DFT results

We ran r²SCAN+rVV10 with HSE06 band edges on a missing platinum atom (VPt) in 1T-PtS₂ and found that its transition level (+2/0) above E_v is 0.07 eV, its transition level (+2/0) below E_c is 1.15 eV, its acceptor ionization energy (0/−1) is 0.83 eV, its acceptor level (0/−1) below E_c is 0.39 eV, its double acceptor level (−1/−2) above E_v is 0.84 eV and its double acceptor level (−1/−2) below E_c is 0.38 eV.